Au-Pd compound AuPd₂ in No. 225 by DFT-PBEsol → cell volume 222.5 Å³, number of formula units Z 4, volume per atom 18.54 Å³
Hf-Nb-Ga compound Hf₂NbGa in No. 123 by DFT-r2SCAN → cell volume 76.41 Å³, number of formula units Z 1, volume per atom 19.10 Å³
InGa₄P₃Sb₂ in No. 160 by DFT-HSE06 → cell volume (hexagonal axes, 30 atoms) 742.8 Å³
MnO3Cl in Cmc21 by DFT (LDA) (remark: doubtful: it relaxed to a cell whose proportions differ from the given one's by over 8%) → cell volume 286.5 Å³, number of atoms in the cell 20
Cu2AlBSe4 in I-4 by DFT-PBEsol → cell volume (Z = 2) 301.5 Å³
Ba₄Ru₄As₃P in No. 107 by r2SCAN+SOC → cell volume 690.2 Å³, number of formula units Z 2
RuIr3Si8 in C2/m by PET-OMat-S (machine-learned potential) → cell volume 374.6 Å³, number of formula units Z 2, volume per atom 15.61 Å³
Nb2MoRh in Fm-3m by PET-OMAD-S (machine-learned potential) → cell volume 255.4 Å³, number of atoms in the cell 16, volume per atom 15.96 Å³
Li-Zn compound Li₂Zn in No. 63 by DFT-r2SCAN → cell volume (12 atoms) 185.9 Å³, volume per atom 15.49 Å³
Nb₂TiGeC₄ in No. 156 by vdW-DF3-opt2 → cell volume 106.9 Å³, number of formula units Z 1, volume per atom 13.36 Å³
NaCa₆Ni₃O₁₂ (sodium calcium nickel oxide) in No. 5 by r2SCANh → cell volume 497.2 Å³, number of formula units Z 2
NbMoS₄ (niobium molybdenum sulfide) in No. 6 by GFN1-xTB (tight binding) → cell volume 99.21 Å³, number of atoms in the cell 6